Computed values

[r2SCAN+rVV10] NiPdTe2Se2 (space group Pm): atomic volume = 21.1 Å³ per atom
[r2SCAN meta-GGA] Mg3Rh2IrIn3 (space group P-62m): n(Rh 4d) per atom summed over filled states = 8.6, occupied Rh 4d band centre relative to EF = -2.14 eV, n(Ir 5d) per atom summed over filled states = 8.6, occupied Ir 5d band centre relative to EF = -2.27 eV, n(In 5s) per atom summed over filled states = 1.2, occupied In 5s band centre relative to EF = -6.16 eV
[r2SCAN meta-GGA] Ba4Sr3Mg2 (space group C2/m): atomic volume = 51.5 Å³ per atom
[r2SCAN+U] Fe2O2(TeO3) (space group P-1): incompressibility = 53 GPa
[HSE06 hybrid DFT] Ag3BiF7 (space group Cm): calculated minimum vertical gap between the valence and conduction bands = 0.77 eV, calculated band gap including spin-orbit coupling = 0.73 eV
[r2SCAN meta-GGA] Mg2Au6Al (space group P42/mnm): lightness in the CIE L*a*b* color space = 91, a* value = 0.00, CIELAB b* = 5, chroma (C*ab) = 5
[r2SCAN meta-GGA] Sc3MgHf (space group P21/m): density of states at the Fermi energy = 1.01 per eV per atom
[r2SCAN+rVV10] K2LiScP2 (space group Ibam): E above hull = 0.0 meV/atom, atomisation energy per atom = 3.42 eV/atom, ρ_calc = 2.12 g cm⁻³
[DFT (PBEsol)] Al4GeO8 (space group C2/m), under uniaxial strain of +2% in the [100] direction: E_strain = 1.917 meV/atom, uniaxial stress (tension positive) = 3.102 GPa
[r2SCAN meta-GGA] Zr2Cr2Si2C (space group C2/m) (remark: metallic, and in good metals electrons carry most of the heat): B/G = 1.66, longitudinal acoustic velocity = 6.95 km s⁻¹, transverse elastic wave velocity vt = 4.02 km s⁻¹, Debye-averaged speed of sound = 4.46 km s⁻¹, TD = 545 K, minimum lattice thermal conductivity κ_min = 1.4 W/mK
[r2SCAN meta-GGA] stannite Cu2CdSiTe4, temperature: 300: lattice thermal conductivity κL in the c direction at 300 K from the phonon BTE with the r2SCAN functional = 4.23 W/mK
[HSE06 hybrid DFT] EuGa2Sb2O7 (space group R32): calculated energy band gap = 1.43 eV
[r2SCAN meta-GGA] Mo2RhB2 (space group Immm): minimum B–B interatomic distance = 1.79 Å, minimum rhodium–boron bond distance d_min = 2.18 Å, minimum molybdenum–boron bond distance d_min = 2.32 Å
[DFT (PBEsol)] Sc3Pd2Ni (space group P4/mmm), Co replacing Pd (CoPd), 1/8 substitution: electronic density of states near the Fermi level (within about 0.4 eV) = 0.689 states/eV per atom
[r2SCAN with HSE06 band edges] HgGa4P4Se (space group R3m), La replacing Hg (LaHg): E(+/−) - E_VBM = 1.38 eV, E_CBM - E(+/−) = 0.25 eV
[r2SCAN meta-GGA] ScHf2CuAu2Zn3 (space group Amm2): Sc 3d PDOS at EF (states/eV/Sc atom) = 0.86, Hf 5d PDOS at EF (states/eV/Hf atom) = 1.10, Cu 3d PDOS at EF (states/eV/Cu atom) = 0.074, Au 5d PDOS at EF (states/eV/Au atom) = 0.080, Zn 3d PDOS at EF (states/eV/Zn atom) = 0.012